Al2 Ca3 O6 [No. 139] by r2SCAN -> density 3.56 g/cm^3, energy relative to the most stable decomposition products 42 meV atom⁻¹, cohesive energy (E<sub>coh</sub>) 6.02 eV per atom; vs experiment: Al2 Ca3 O6 (Pa-3): density = 3.04 g/cm³ (293 K)
B2 Pb1 S1 Se3 [No. 5] by SCAN (remark: doubtful) -> m<sub>e</sub>* 0.80 m0
Cl2 Cs2 F4 Se1 [No. 139] by r2SCAN+rVV10 -> Se–F nearest-neighbor distance 1.94 Å, Se–Cl nearest-neighbor distance 2.44 Å, Cs–F nearest-neighbor distance 3.27 Å
LaMgZn2 [Amm2] by rev-vdW-DF2 -> density of states within about 0.2 eV of the Fermi energy 0.568 states/eV per atom, average electron speed at the Fermi level 3.586 10⁵ m/s
chalcostibite CuSbS2 [Pnma], interstitial Sb, in the growth that favours it most by r2SCAN+rVV10 with HSE06 band edges (remark: further charges may be stable) -> defect formation enthalpy with the Fermi energy at midgap 2.54 eV
anatase TiO<sub>2</sub> [No. 141], aluminum-for-titanium substitution next to a magnesium-for-titanium substitution by HSE06 (remark: the host may rearrange around Al_Ti–Mg_Ti(+1); a lower state of Al_Ti–Mg_Ti(+1) may be missing; the host may rearrange around Al_Ti(+1); the host may rearrange around Mg_Ti(+2)) -> pairing energy (energy released on pairing) for Fermi level at the host's own trapped hole's level 1.40 eV
Mg1 Rh1 Zr2 [No. 99] by r2SCAN (remark: without LO-TO splitting) -> highest-frequency Γ mode without LO–TO splitting 284 cm-1
Ag1 Ba1 Sc1 Se3 [No. 11], magnesium-for-scandium substitution, in the growth that favours it most by r2SCAN+rVV10 with HSE06 band edges -> defect formation enthalpy with the Fermi energy at midgap 0.03 eV
Au1 Nb1 Ta2 [No. 65] by r2SCAN -> electric field gradient V<sub>zz</sub> at Ta -9.22 ×10²¹ V/m², Ta NQCC (absolute value) 707 MHz, highest-frequency Ta NQR line 151 MHz, electric field gradient V<sub>zz</sub> at Nb -3.34 ×10²¹ V/m², electric field gradient asymmetry η at the niobium nucleus 0.18
AlTiSiN [P63mc], (11-20) surface, 5.7 Å film by r2SCAN (remark: doubtful: the cells may differ in a second way, such as a distortion that only some of them made, so their differences needn't come from the stated change) -> mean nearest-neighbour (NN) spacing 2.052 Å, closest atom–atom distance 1.746 Å
Ac1 N4 P1 Zn2 [No. 121] by r2SCAN -> P–N nearest-neighbor distance 1.66 Å, Zn–N nearest-neighbor distance 2.11 Å, Ac–N nearest-neighbor distance 2.58 Å
Cl5 Cu1 Rb2 Sr1 [No. 36] by r2SCAN+rVV10 -> m<sub>e</sub>* 0.45 m0
Cl3 W1 [No. 1] by r2SCAN+U+rVV10 -> W RMS displacement per axis at 298 K 0.112 Å, Cl RMS displacement per axis at 298 K 0.138 Å
Cs3 H7 Mg2 [No. 139] by r2SCAN shifted to the HSE06 gap -> refractive index perpendicular to the c axis at 589 nm 1.92, real part of the refractive index for E ∥ c at 589 nm 1.91
I1 O4 Tl1 [No. 88] by r2SCAN -> bulk elastic modulus 27 GPa
I-42d AgAlS2(101) on Pm-3m BaSnO3(110), fit 2 by r2SCAN+rVV10 -> W<sub>sep</sub> 1.60 J/m^2, closest atomic contact across the interface 1.76 Å, interface dipole potential step ΔV 1.49 eV
As3 H2 Mg3 Na1 O12 [No. 15] by r2SCAN -> H 1s orbital occupancy per atom 0.4, occupied H 1s band center relative to the valence band maximum -6.73 eV, As 4s orbital occupancy per atom 0.5, occupied As 4s band center relative to the valence band maximum -8.41 eV, As 4p orbital occupancy per atom 1.2, occupied As 4p band center relative to the valence band maximum -4.54 eV
Ag2 Cd1 S1 Sn1 Te3 [No. 8] by r2SCAN -> bulk elastic modulus 44 GPa
Sr6Au2Ga [Fmmm] by r2SCAN+rVV10 -> bulk elastic modulus 25 GPa
Ag5 Al3 [No. 25] by r2SCAN -> product of resistivity and electron mean free path along the least favourable axis 12.0 ×10⁻¹⁶ Ω m²
Sc2Rh4Ir2B [I4/mmm] by r2SCAN -> bulk elastic modulus 233 GPa
yaroshevskite (Cu<sub>9</sub>V<sub>4</sub>O<sub>18</sub>Cl<sub>2</sub>) by r2SCAN -> m<sub>e</sub>* at 10° from a 3.0 m0, electron m* at 16° relative to [110] 15 m0
K1 O2 Y1 [No. 166] by r2SCAN -> ratio of bulk to shear moduli (K/G) 1.62, longitudinal elastic wave velocity (v<sub>l</sub>) 6.25 km/s, shear-wave speed c<sub>s</sub> 3.64 km/s, average sound velocity 4.04 km/s, Θ<sub>D</sub> 477 K, minimum lattice thermal conductivity κ<sub>min</sub> 1.2 W/m·K
Ti2NbWO8 [P2/m] by r2SCAN+U -> theoretical minimum direct band gap 0.45 eV